First-principles data

| Compound | Space group | Method | V_MLIP (MLIP-relaxed geometry, not DFT-relaxed) [Å3/atom] | Formation energy from a machine-learning potential on its own relaxed structure without DFT relaxation [eV atom⁻¹] | MLP-predicted formation energy with respect to competing phases for a structure relaxed by the MLP only, without DFT [meV atom⁻¹] |
|---|---|---|---|---|---|
| orthorhombic LiZrTe5 | Cmcm, orthorhombic | a learned potential, on a structure that the potential relaxed and DFT didn't | 32.28 | -0.590 | 157 |
| monoclinic LaVCrBeB5 | Cm, monoclinic | a learned potential, on a structure that the potential relaxed and DFT didn't | 10.12 | -0.478 | 86 |
| Ba2GaN2F | Ibam | a learned potential, on a structure that the potential relaxed and DFT didn't | 19.43 | -1.442 | 130 |